Calculated properties

Within r2SCAN meta-GGA, monoclinic TaMo3 (space group P21/m, no. 11) is found to have a volume of the unit cell of 129.1 Å³ and a number of atoms in the cell of 8.
triclinic Cr3H9S2O15 (space group P1, no. 1) was studied in r2SCAN+U+rVV10, where its unit cell volume (Z = 1) equals 252.9 Å³.
Within r2SCAN meta-GGA, wurtzite-derived Zn2SbN3 (space group Cmc21, no. 36) is found to have a cell volume of 309.8 Å³ and a number of atoms in the cell of 24.
monoclinic Na2AmSe3 (space group C2/m, no. 12) was studied in r2SCAN+rVV10, where its cell volume V equals 613.7 Å³ and its number of formula units Z equals 4.